Simulation summary

With r²SCAN+rVV10, we obtain for KCo2In9 (P6/mmm) a unit cell volume of 275.6 Å³ and a number of atoms in the cell of 12.

With r2SCAN, we obtain for KNaZn2Sb2 (P-3m1) a unit cell volume of 170.3 Å³ and a number of formula units Z of 1.

With PBEsol, we obtain for PtFe2 (P-3m1) a unit cell volume of 38.95 Å³, a number of atoms in the cell of 3 and a volume per atom of 12.98 Å³.

With r2SCAN, we obtain for CsKC2 (Pnma) a unit cell volume (16 atoms) of 436.0 Å³.

Calculations on Ir2Ni3 (I4/mmm) with PBEsol yield a unit cell volume of 119.5 Å³ and a number of formula units Z of 2.

Calculations on Tb3Bi3V2O14 (R-3m) with PBE+U yield a unit cell volume (hexagonal axes, Z = 3) of 908.2 Å³.

Calculations on PbTiO3 (R3m) with r2SCAN yield a unit cell volume (hexagonal axes) of 188.1 Å³ and a number of formula units Z of 3.

Calculations on Cs4TeSeS4 (Cm) with PBEsol yield a unit cell volume of 675.9 Å³ and a number of formula units Z of 2.

With r2SCAN, we obtain for WRu2B5 (P-6m2) a unit cell volume of 75.28 Å³, a number of formula units Z of 1 and a volume per atom of 9.410 Å³.

Calculations on calcium magnesium disilicate diopside with BEEF-vdW yield a unit cell volume of 458.0 Å³ and a number of formula units Z of 4.

Calculations on Pb2HfRuO6 (Fm-3m) with PBE yield a unit cell volume (40 atoms) of 532.2 Å³.

Calculations on D019 MoIr3 with PBEsol yield a unit cell volume (8 atoms) of 113.9 Å³ and a volume per atom of 14.23 Å³.